Computed values

We ran r2SCAN+rVV10 on Ac<sub>11</sub>RaSb<sub>4</sub>Te<sub>8</sub> (P-3m1) and found that its conventional cell volume is 920.2 Å³, its number of formula units Z is 1 and its volume per atom is 38.34 Å³.
When Li18Si7Ge (P3m1) is calculated with PET-OMat-S (machine-learned potential), the conventional cell volume is 389.0 Å³, the number of formula units Z is 1 and the volume per atom is 14.96 Å³.
When SnSi<sub>5</sub>C<sub>6</sub> (P3m1) is calculated with GFN1-xTB (tight binding), the conventional cell volume is 139.2 Å³, the number of atoms in the cell is 12 and the volume per atom is 11.60 Å³.
When Sc<sub>3</sub>Ag<sub>2</sub>CsTe<sub>6</sub> (C2/m) is calculated with HSEsol, the conventional cell volume is 733.4 Å³, the number of formula units Z is 2 and the volume per atom is 30.56 Å³.
When Ni<sub>3</sub>B (Pnma) is calculated with HSE06+D3, the conventional cell volume (Z = 4) is 140.6 Å³.
When Cd<sub>2</sub>CuMgSe<sub>4</sub> (I-42m) is calculated with DFT (r2SCAN), the conventional cell volume (16 atoms) is 415.1 Å³ and the volume per atom is 25.94 Å³.
When Ga<sub>4</sub>In<sub>2</sub>NP<sub>4</sub>As (P1) is calculated with hybrid DFT (HSE06), the conventional cell volume (Z = 1) is 246.8 Å³ and the volume per atom is 20.56 Å³.
When TaScO<sub>4</sub> (P-4m2) is calculated with PET-OMat-S (machine-learned potential), the conventional cell volume is 64.92 Å³ and the number of atoms in the cell is 6.
We ran DFT (LDA) on tistarite (Ti<sub>2</sub>O<sub>3</sub>) and found that its conventional cell volume (hexagonal axes, Z = 6) is 299.3 Å³.
When SnNaI<sub>3</sub> (Cm) is calculated with r2SCAN+rVV10, the conventional cell volume (10 atoms) is 383.0 Å³ and the volume per atom is 38.30 Å³.
When ordered OsSi<sub>0.75</sub>Ge<sub>0.25</sub> (R3) is calculated with TM, the conventional cell volume (hexagonal axes, 24 atoms) is 325.1 Å³.
When V4SnGe3H4 (P-6m2) is calculated with DFT-PBE, the conventional cell volume is 135.0 Å³ and the number of formula units Z is 1.
We ran MACE-MPA-0 (machine-learned potential) on Nd2ScNO3 (I4mm) and found that its conventional cell volume (14 atoms) is 200.6 Å³.
When Rh2InPb (Fm-3m) is calculated with DFT (r2SCAN), the conventional cell volume (16 atoms) is 282.1 Å³ and the volume per atom is 17.63 Å³.
We ran BLYP on wurtzite MgSe and found that its conventional cell volume (Z = 2) is 113.0 Å³.
When ordered YSn<sub>0.5</sub>Si<sub>0.5</sub> (P2<sub>1</sub>/m) is calculated with DFT (r2SCAN), the conventional cell volume is 197.3 Å³ and the number of atoms in the cell is 8.
We ran DFT-PBEsol on MnFe2PtCo2 (P4mm) (remark: doubtful) and found that its conventional cell volume (6 atoms) is 71.73 Å³ and its volume per atom is 11.95 Å³.
We ran DFT (LDA) on wolframite-type GaTaO4 (P2/c) and found that its conventional cell volume (Z = 2) is 124.7 Å³.
We ran DFT (LDA) on GaSc<sub>3</sub>N<sub>4</sub> (P-6m2) and found that its conventional cell volume is 98.76 Å³, its number of formula units Z is 1 and its volume per atom is 12.34 Å³.
When KNaPb7 (P3m1) is calculated with DFT-PBE, the conventional cell volume is 323.0 Å³ and the number of atoms in the cell is 9.
When Ga<sub>3</sub>IrBa (I4mm) is calculated with r2SCAN+rVV10, the conventional cell volume (10 atoms) is 213.4 Å³ and the volume per atom is 21.34 Å³.
We ran hybrid DFT (HSE06) on BiIn<sub>2</sub>Sb (P-4m2) and found that its conventional cell volume is 146.8 Å³, its number of atoms in the cell is 4 and its volume per atom is 36.70 Å³.
When NiCo<sub>4</sub>La (P-6m2) is calculated with DFT (r2SCAN), the conventional cell volume is 87.06 Å³ and the number of formula units Z is 1.
We ran PBE+D3(BJ) on lithium formate monohydrate (LiCH<sub>3</sub>O<sub>3</sub>) and found that its conventional cell volume is 306.1 Å³, its number of atoms in the cell is 32 and its volume per atom is 9.567 Å³.